r2SCAN run on Nb2SnB in #194 finished: elastic constant (C11) = 235 GPa, elastic constant (C12) = 103 GPa, elastic constant (C13) = 128 GPa, elastic constant (C33) = 265 GPa, elastic constant (C44) = 121 GPa
r²SCAN+rVV10 run on GaIrS3 in P21/m finished: elastic constant (C46) = 4.0 GPa
r2SCAN run on Eu2In in #62 finished: elastic constant (C44) = 18.5 GPa, elastic constant (C55) = 9.1 GPa, elastic constant (C66) = 12.0 GPa
r2SCAN run on La3Ga2 in #15 finished: elastic constant (C46) = 4.3 GPa
r2SCAN run on Ti3Al5 in #47 finished: elastic constant (C44) = 109 GPa, elastic constant (C55) = 91.7 GPa, elastic constant (C66) = 111 GPa
r2SCAN run on Mg4NiAu2 in #166 finished: elastic constant (C11) = 126 GPa, elastic constant (C12) = 62.4 GPa, elastic constant (C13) = 51.6 GPa, elastic constant (C33) = 121 GPa, elastic constant (C44) = 35.3 GPa, elastic constant (C14) = -5.9 GPa
r2SCAN run on Y2Pt6Sn in C2/m finished: elastic constant (C44) = 25.7 GPa, elastic constant (C55) = 41.3 GPa, elastic constant (C66) = 75.1 GPa, elastic constant (C15) = 9.5 GPa, elastic constant (C25) = -4.8 GPa, elastic constant (C35) = 9.8 GPa
r²SCAN+rVV10 and r²SCAN run on BaPdTe in I41md finished: elastic constant (C11) = 93.5 GPa, elastic constant (C12) = 33.3 GPa, elastic constant (C13) = 43.4 GPa, elastic constant (C33) = 113 GPa, elastic constant (C44) = 21.7 GPa, elastic constant (C66) = 25.2 GPa
r²SCAN+rVV10 run on C13H18O2 in #2 finished: elastic constant (C11) = 21.7 GPa, elastic constant (C12) = 8.5 GPa, elastic constant (C13) = 7.6 GPa, elastic constant (C22) = 19.8 GPa, elastic constant (C23) = 11.6 GPa, elastic constant (C33) = 20.5 GPa
r²SCAN+U run on FeF4 in #19 finished: elastic constant (C44) = 30.0 GPa, elastic constant (C55) = 32.4 GPa, elastic constant (C66) = 28.8 GPa
r2SCAN run on Li2HfS3 in #12 finished: elastic constant (C11) = 117 GPa, elastic constant (C12) = 30.2 GPa, elastic constant (C13) = 20.1 GPa, elastic constant (C22) = 119 GPa, elastic constant (C23) = 19.8 GPa, elastic constant (C33) = 93.4 GPa
r2SCAN run on Sc4PdCu2Al in #166 finished: elastic constant (C11) = 154 GPa, elastic constant (C12) = 77.4 GPa, elastic constant (C13) = 59.0 GPa, elastic constant (C33) = 170 GPa, elastic constant (C44) = 41.0 GPa, elastic constant (C14) = -13.1 GPa